First-principles data

When Tl2GaPaF8 (I-4m2) is calculated with DFT (r2SCAN), the energy above the convex hull is 109 meV/atom, the atomisation energy per atom is 4.66 eV/atom, the density ρ is 6.41 g/cc and the E_form (SOC) is -2.932 eV/atom. We ran r2SCAN+rVV10 on Cs3TlBi2 (Ibam) and found that its energy above the convex hull is 36 meV/atom, its atomisation energy per atom is 2.08 eV/atom, its density ρ is 5.76 g/cc and its E_form (SOC) is -0.472 eV/atom. When LiNbO3 (C2/m) is calculated with DFT (r2SCAN), the energy above the convex hull is 60 meV/atom, the atomisation energy per atom is 6.04 eV/atom and the density ρ is 4.07 g/cc. Measurements on LiNbO3 (R3c) find a density of 4.63 g/cm³ (single crystal). We ran DFT (r2SCAN) on Pr2Te4O11 (C2/c) (remark: 4f levels left out) and found that its energy above the convex hull is 0.0 meV/atom, its density ρ is 6.01 g/cc and its E_form (SOC) is -1.934 eV/atom. We ran DFT (r2SCAN) on ZnGa2Se2S2 (P1) and found that its energy above the convex hull is 5 meV/atom, its atomisation energy per atom is 3.41 eV/atom and its density ρ is 4.49 g/cc. We ran r2SCAN+U on NiSnTeO6 (P-31c) and found that its energy above the convex hull is 94 meV/atom, its density ρ is 6.45 g/cc and its E_form (SOC) is -1.388 eV/atom. When Cs3Ti2Cl9 (P6_3/mmc) is calculated with r2SCAN+U+rVV10, the energy above the convex hull is 0.0 meV/atom and the density ρ is 3.35 g/cc. When KHgSbSe3 (P2_1/m) is calculated with r2SCAN+rVV10, the energy above the convex hull is 38 meV/atom, the atomisation energy per atom is 2.68 eV/atom, the density ρ is 5.53 g/cc and the E_form (SOC) is -0.590 eV/atom. When CuZnP2O7 (P-1) is calculated with DFT (r2SCAN), the energy above the convex hull is 0.0 meV/atom, the atomisation energy per atom is 4.91 eV/atom and the density ρ is 4.23 g/cc. We ran r2SCAN+rVV10 on RbKReBr6 (P-31c) and found that its energy above the convex hull is 98 meV/atom, its atomisation energy per atom is 3.17 eV/atom, its density ρ is 4.14 g/cc and its E_form (SOC) is -1.092 eV/atom. We ran r2SCAN+U on CoNpF6 (C2/m) and found that its energy above the convex hull is 47 meV/atom, its density ρ is 4.97 g/cc and its E_form (SOC) is -3.338 eV/atom. We ran DFT (r2SCAN) on LiNdTiO4 (P4/nmm) (remark: 4f levels left out) and found that its energy above the convex hull is 14 meV/atom and its density ρ is 5.22 g/cc. When Ba2MgP2 (Cmc2_1) is calculated with r2SCAN+rVV10, the energy above the convex hull is 0.0 meV/atom, the atomisation energy per atom is 3.88 eV/atom and the density ρ is 3.97 g/cc. When C8H9BCuF6N4 (P4/nbm) is calculated with r2SCAN+rVV10, the energy above the convex hull is 228 meV/atom, the atomisation energy per atom is 4.82 eV/atom and the density ρ is 1.93 g/cc. We ran r2SCAN+rVV10 on Cs3Ca2Br3Cl4 (Immm) and found that its energy above the convex hull is 31 meV/atom, its atomisation energy per atom is 3.81 eV/atom and its density ρ is 3.34 g/cc. When ordered Cs0.5K0.5BaI3 (R3) is calculated with r2SCAN+rVV10, the energy above the convex hull is 91 meV/atom, the atomisation energy per atom is 3.37 eV/atom, the density ρ is 3.74 g/cc and the E_form (SOC) is -1.863 eV/atom. We ran DFT (r2SCAN) on GaP (P4_2/mnm) and found that its energy above the convex hull is 91 meV/atom, its atomisation energy per atom is 3.55 eV/atom and its density ρ is 3.91 g/cc. As measured, GaP (F-43m) has a cohesive energy of 167 kcal/mol. As measured, GaP (zincblende, F-43m) has a density of 4.13 g/cm³ (300 K). When LiBaLaBr6 (P-31c) is calculated with r2SCAN+rVV10, the energy above the convex hull is 90 meV/atom, the atomisation energy per atom is 4.06 eV/atom and the density ρ is 3.99 g/cc. When CdPuO4(OH)2 (P1) is calculated with DFT (r2SCAN), the energy above the convex hull is 149 meV/atom, the atomisation energy per atom is 4.11 eV/atom, the density ρ is 6.00 g/cc and the E_form (SOC) is -1.571 eV/atom. We ran r2SCAN+U on Eu2GdUO6 (Fm-3m) and found that its energy above the convex hull is 231 meV/atom and its density ρ is 8.01 g/cc. When RbTlPdBr4 (Pmmm) is calculated with r2SCAN+rVV10, the energy above the convex hull is 15 meV/atom, the atomisation energy per atom is 2.96 eV/atom, the density ρ is 4.90 g/cc and the E_form (SOC) is -0.994 eV/atom. When PbO (Aem2) is calculated with r2SCAN+rVV10, the energy above the convex hull is 36 meV/atom, the atomisation energy per atom is 4.21 eV/atom, the density ρ is 9.91 g/cc and the E_form (SOC) is -1.116 eV/atom. As measured, PbO (litharge (tetragonal), P4/nmm) has a density of 9.35 g/cm³. As measured, PbO (litharge, P4/nmm) has a formation enthalpy of -217.3 kJ/mol (298 K). As measured, PbO (phase not stated) has a cohesive energy of 661.5 kJ/mol, or 3.428 eV per atom (298 K). When Cu3Ti2Ta2O12 (C2/m) is calculated with DFT (r2SCAN), the energy above the convex hull is 24 meV/atom, the atomisation energy per atom is 6.15 eV/atom, the density ρ is 6.79 g/cc and the E_form (SOC) is -2.407 eV/atom. We ran r2SCAN+rVV10 on CsTlCu2Se2 (Cmcm) and found that its energy above the convex hull is 60 meV/atom, its atomisation energy per atom is 3.34 eV/atom, its density ρ is 6.03 g/cc and its E_form (SOC) is -0.521 eV/atom.